Crystal  Space group  Functional  Result
Pt2Mo-type Ni<sub>2</sub>Mo  -  r2SCAN  unit cell volume 72.09 Å³; number of atoms in the cell 6; volume per atom 12.02 Å³
Al<sub>4</sub>Rh<sub>3</sub>Cu  Im-3m, #229  r²SCAN-L  unit cell volume (16 atoms) 213.1 Å³
SnInZr<sub>4</sub>N<sub>2</sub>  P-6m2, #187  r²SCAN+D3(BJ)-ATM  unit cell volume (Z = 1) 137.7 Å³
Cs2PtBr6  Fm-3m  PBE  unit cell volume 1351 Å³; number of formula units Z 4